Calculated properties

We ran PBEsol+DMFT on CaPdSn2 (Cmcm) and found that its max. long-lived d moment (PM state) is 0.010 Bohr magnetons, its highest instantaneous on-site magnetic moment of the d electrons is 0.658 Bohr magnetons and its mass enhancement factor is 1.004.
When the TiAl (101)/Pb-terminated PbTiO3 (100) interface is calculated with r2SCAN+rVV10, the interfacial separation is 2.45 Å.
When C6H12BO4N2Br (P1) is calculated with r2SCAN+rVV10, the formation energy relative to the convex hull is 152 meV/atom, the energy of cohesion is 4.58 eV atom⁻¹ and the volumetric mass density is 1.68 g/cm^3.
When orthorhombic K2Mg3SiP4 (Ibam, no. 72) is calculated with r²SCAN, the magnetic moment is 0.00 μB/atom.
When rhombohedral LaInPO (R-3m, no. 166) (calculated at 600 K) is calculated with r²SCAN, the 3rd-order/2nd-order force ratio in percent for thermal displacements with classical statistics is 25, the 4ph percentage of the scattering rate of heat-carrying modes is 8 and the percentage of lattice thermal conductivity from wave-like tunnelling is 5.
When rhombohedral K2TlYF6 (R3, no. 146) is calculated with r2SCAN shifted to the HSE06 gap, the ordinary-ray index of refraction at a wavelength of 589 nm is 1.53 and the n (E ∥ c, λ = 589 nm) is 1.52.
We ran r²SCAN on Sr2Au2Sn3 (Cmcm) and found that its Bader volume averaged over Sr sites is 20.2 Å^3, its Bader volume averaged over Au sites is 27.6 Å^3 and its Bader volume averaged over Sn sites is 31.6 Å^3.
When tetragonal TiTaAu (P4/nmm, no. 129) is calculated with SevenNet-0 (machine-learned potential), the lowest optical-branch frequency at the BZ center (negative for an imaginary mode) is 52.34 cm^-1.